Calculated properties

When SrPbF4 (space group R-3m, no. 166) is calculated with r2SCAN meta-GGA, the cell volume (hexagonal axes) is 301.6 Å³ and the number of atoms in the cell is 18.
When HfWC2 (space group R-3m, no. 166) is calculated with r2SCAN meta-GGA, the cell volume (hexagonal axes, 12 atoms) is 135.1 Å³.
When ZrAlNb2C3 (space group Cm, no. 8) is calculated with DFT (PBEsol), the cell volume is 176.3 Å³, the number of formula units Z is 2 and the volume per atom is 12.59 Å³.
When MoSeTe (space group P-6m2, no. 187) is calculated with optB88-vdW, the cell volume is 142.9 Å³ and the number of formula units Z is 2.
We ran HSE06 hybrid DFT on half-Heusler TaRhSn and found that its cell volume (Z = 4) is 230.9 Å³.
We ran DFT (PBE) on NiH (nickel monohydride) (space group Fm-3m, no. 225) and found that its cell volume (Z = 4) is 51.60 Å³ and its volume per atom is 6.450 Å³.
When NaBiO3 (sodium metabismuthate) (space group C2/m, no. 12) is calculated with SevenNet-0 (machine-learned potential), the cell volume is 315.9 Å³ and the number of atoms in the cell is 20.
When Y4Pt2Ag (space group R-3m) is calculated with r2SCAN meta-GGA, the cell volume (hexagonal axes) is 509.0 Å³ and the number of formula units Z is 3.
We ran MACE-MPA-0+D3(BJ) (machine-learned potential) on Mg2VI6 (space group C2/m, no. 12) and found that its cell volume (18 atoms) is 603.6 Å³ and its volume per atom is 33.54 Å³.
We ran DFT (PBEsol) on CsMg2Cd2As3 (space group Pmmm, no. 47) and found that its cell volume is 212.4 Å³ and its number of formula units Z is 1.
When CdSnSb2 (space group I-42d) is calculated with DFT (PBEsol), the cell volume is 548.4 Å³, the number of formula units Z is 4 and the volume per atom is 34.28 Å³.
When CaNbO3 (space group I4/mcm, no. 140) is calculated with HISS, the cell volume is 243.4 Å³ and the number of atoms in the cell is 20.
When Cd2MnZnSe4 (space group Cm, no. 8) is calculated with DFT (PBE), the cell volume is 434.1 Å³ and the number of atoms in the cell is 16.
We ran DFT (PBEsol) on Ti2TaAlC2 (space group P3m1, no. 156) and found that its cell volume (Z = 2) is 151.9 Å³.
When Zn5S2SeTe2 (space group Cm, no. 8) is calculated with PET-MAD-S 1.6 (machine-learned potential), the cell volume (20 atoms) is 470.2 Å³.
When CeSeF (space group P63/mmc) is calculated with r2SCAN meta-GGA, the cell volume is 122.2 Å³ and the number of formula units Z is 2.
We ran rev-vdW-DF2 on ZnCdHg2SeTe3 (space group Pmm2, no. 25) and found that its cell volume is 258.2 Å³ and its number of formula units Z is 1.
We ran DFT-LDA on zinc-blende indium mononitride and found that its cell volume is 122.8 Å³, its number of atoms in the cell is 8 and its volume per atom is 15.34 Å³.
When rutile hafnium(IV) oxide (space group P42/mnm, no. 136) is calculated with r2SCAN meta-GGA, the cell volume (Z = 2) is 75.38 Å³.
We ran DFT (PBEsol) on NaAgC2 (space group P4/mmm) and found that its cell volume is 72.71 Å³ and its number of atoms in the cell is 4.
We ran r²SCAN+U on SrTi3O4 (space group P-1, no. 2) and found that its cell volume (32 atoms) is 433.6 Å³.
We ran PET-MAD-S 1.6 (machine-learned potential) on In7AsSb6 (space group R3m, no. 160) and found that its cell volume (hexagonal axes, Z = 3) is 1427 Å³.
We ran PET-OMat-S (machine-learned potential) on ZnSiS3 (space group R3c) and found that its cell volume (hexagonal axes) is 519.3 Å³ and its number of formula units Z is 6.
We ran r2SCAN meta-GGA on Cs2NiO3 (space group Cmce) and found that its cell volume (Z = 8) is 1040 Å³ and its volume per atom is 21.67 Å³.